First-principles data

| Crystal | Symmetry | System | Method | Result |
|---|---|---|---|---|
| Co1 Ir1 Ni1 W1 | Ama2 | - | PBEsol+DMFT | largest lasting moment of a d shell in the paramagnet 0.339 μB; largest instantaneous moment of a d shell 1.475 μB; mass enhancement of the quasiparticles 1.398 |
| La2 Li1 Mg1 Ru2 Si4 | C222 | -1.5% (001) biaxial strain | PBEsol+DMFT | largest lasting moment of a d shell in the paramagnet 0.164 μB; largest instantaneous moment of a d shell 1.470 μB; mass enhancement of the quasiparticles 1.105 |
| aluminium antimonide (AlSb) | F$\bar{4}$3m | Cr$_{\mathrm{Al}}$ defect, 1/16 substitution | PBEsol+DMFT | largest lasting moment of a d shell in the paramagnet 4.064 μB; largest instantaneous moment of a d shell 4.197 μB |
| manganese mononitride (MnN) | I4/mmm | P$_{\mathrm{N}}$ defect, 1/16 substitution | PBEsol+DMFT | largest lasting moment of a d shell in the paramagnet 3.589 μB; largest instantaneous moment of a d shell 3.789 μB |
| Ag1 Co1 Sn2 | P$\bar{3}$m1 | - | PBEsol+DMFT | largest lasting moment of a d shell in the paramagnet 0.205 μB; largest instantaneous moment of a d shell 1.378 μB; mass enhancement of the quasiparticles 1.279 |
| Co1 Ge3 Ni4 Y2 | P$\bar{4}$m2 | - | PBEsol+DMFT | largest lasting moment of a d shell in the paramagnet 1.258 μB; largest instantaneous moment of a d shell 1.722 μB; mass enhancement of the quasiparticles 2.862 |
| Co1 Cu1 | P3m1 | - | PBEsol+DMFT | largest lasting moment of a d shell in the paramagnet 0.769 μB; largest instantaneous moment of a d shell 1.595 μB; mass enhancement of the quasiparticles 2.099 |
| Co2 Ni1 Pd1 | P4/nmm | - | PBEsol+DMFT | largest lasting moment of a d shell in the paramagnet 1.522 μB; largest instantaneous moment of a d shell 1.843 μB; mass enhancement of the quasiparticles 3.611 |
| Cr2 Fe1 | P$\bar{3}$m1 | - | PBEsol+DMFT | largest lasting moment of a d shell in the paramagnet 1.257 μB; largest instantaneous moment of a d shell 2.100 μB; mass enhancement of the quasiparticles 2.307 |
| Cr4 Se8 Sr1 | R$\bar{3}$m | Nb$_{\mathrm{Cr}}$ defect (site 1 of 2), 1/8 substitution | PBEsol+DMFT | largest lasting moment of a d shell in the paramagnet 3.060 μB; largest instantaneous moment of a d shell 3.311 μB |
| Cu1 In1 Ir1 Ti1 | F$\bar{4}$3m | +0.8% (111) biaxial strain | PBEsol+DMFT | largest lasting moment of a d shell in the paramagnet 0.187 μB; largest instantaneous moment of a d shell 1.579 μB; mass enhancement of the quasiparticles 1.117 |
| Ge3 Pt4 V1 | I4/mmm | lattice fixed to that of VRu$_{4}$Ge$_{3}$ | PBEsol+DMFT | largest lasting moment of a d shell in the paramagnet 1.979 μB; largest instantaneous moment of a d shell 2.483 μB |
| Al1 In2 Pd1 Rh2 Zr3 | Amm2 | - | PBEsol+DMFT | largest lasting moment of a d shell in the paramagnet 0.012 μB; largest instantaneous moment of a d shell 1.226 μB; mass enhancement of the quasiparticles 1.021 |
| Ag4 Ni1 Rh1 | Pmmm | - | PBEsol+DMFT | largest lasting moment of a d shell in the paramagnet 0.604 μB; largest instantaneous moment of a d shell 1.163 μB |
| FePdS2 | P-6m2 | at 8 GPa | PBEsol+DMFT | largest lasting moment of a d shell in the paramagnet 0.470 μB; largest instantaneous moment of a d shell 1.716 μB; mass enhancement of the quasiparticles 1.455 |
| ScNb2B6 | P6/mmm | - | PBEsol+DMFT | largest lasting moment of a d shell in the paramagnet 0.077 μB; largest instantaneous moment of a d shell 1.674 μB; mass enhancement of the quasiparticles 1.049 |
| Ga1 Mn1 | R$\bar{3}$m | Si$_{\mathrm{Ga}}$ defect (site 1 of 3), 1/13 substitution | PBEsol+DMFT | largest lasting moment of a d shell in the paramagnet 2.688 μB; largest instantaneous moment of a d shell 3.088 μB |
| Co8 Pd1 | I4/mmm | Fe$_{\mathrm{Co}}$ defect (next to 10 Co and 2 Pd), 1/24 substitution | PBEsol+DMFT | largest lasting moment of a d shell in the paramagnet 2.083 μB; largest instantaneous moment of a d shell 2.522 μB |
| vanadium digermanide (VGe$_{2}$) | P6$_{2}$22 | - | PBEsol+DMFT | largest lasting moment of a d shell in the paramagnet 0.298 μB; largest instantaneous moment of a d shell 1.909 μB; mass enhancement of the quasiparticles 1.299 |
| N1 Pb1 Sc1 Ti1 | P6$_{3}$mc | - | PBEsol+DMFT | largest lasting moment of a d shell in the paramagnet 0.181 μB; largest instantaneous moment of a d shell 1.577 μB; mass enhancement of the quasiparticles 1.165 |
| Ta2W4Ti | R-3m | - | PBEsol+DMFT | largest lasting moment of a d shell in the paramagnet 0.241 μB; largest instantaneous moment of a d shell 1.608 μB; mass enhancement of the quasiparticles 1.066 |
| Cr1 Mn2 Si1 | Fm$\bar{3}$m | - | PBEsol+DMFT | largest lasting moment of a d shell in the paramagnet 0.295 μB; largest instantaneous moment of a d shell 1.891 μB; mass enhancement of the quasiparticles 1.392 |
| Tl2CrFCl3 | Immm | - | PBEsol+DMFT | largest lasting moment of a d shell in the paramagnet 3.912 μB; largest instantaneous moment of a d shell 3.949 μB |
| Rh1 Y1 | P2$_{1}$/m | - | PBEsol+DMFT | largest lasting moment of a d shell in the paramagnet 0.035 μB; largest instantaneous moment of a d shell 1.148 μB; mass enhancement of the quasiparticles 1.054 |
| Co1 Ni1 S2 | P$\bar{4}$m2 | uniaxial strain ∥ [100]: +0.5% | PBEsol+DMFT | largest lasting moment of a d shell in the paramagnet 0.508 μB; largest instantaneous moment of a d shell 1.615 μB; mass enhancement of the quasiparticles 1.526 |
| Ni5PbSi | P4/mmm | on the lattice of Ni5GeSi | PBEsol+DMFT | largest lasting moment of a d shell in the paramagnet 0.027 μB; largest instantaneous moment of a d shell 0.946 μB; mass enhancement of the quasiparticles 1.245 |
| NbMnRuIr | F-43m | +0.5% biaxial strain in the (111) plane | PBEsol+DMFT | largest lasting moment of a d shell in the paramagnet 3.915 μB; largest instantaneous moment of a d shell 4.021 μB |
| Al5 Ti1 W2 | P4/mmm | - | PBEsol+DMFT | largest lasting moment of a d shell in the paramagnet 0.159 μB; largest instantaneous moment of a d shell 1.581 μB; mass enhancement of the quasiparticles 1.058 |
| Fe4 Hg1 Ta1 | F$\bar{4}$3m | lattice fixed to that of TaFe$_{4}$Zn | PBEsol+DMFT | largest lasting moment of a d shell in the paramagnet 1.047 μB; largest instantaneous moment of a d shell 2.006 μB; mass enhancement of the quasiparticles 2.516 |
| TiFe4Pd | F-43m | - | PBEsol+DMFT | largest lasting moment of a d shell in the paramagnet 1.521 μB; largest instantaneous moment of a d shell 2.251 μB; mass enhancement of the quasiparticles 3.463 |
| Ge2 Ni1 Pd1 Pt2 | P3m1 | - | PBEsol+DMFT | largest lasting moment of a d shell in the paramagnet 0.039 μB; largest instantaneous moment of a d shell 0.965 μB; mass enhancement of the quasiparticles 1.114 |
| Cs2RbRhCl6 | Fm-3m | +4.5% shear strain between [110] and [001] | PBEsol+DMFT | largest lasting moment of a d shell in the paramagnet 0.035 μB; largest instantaneous moment of a d shell 1.082 μB |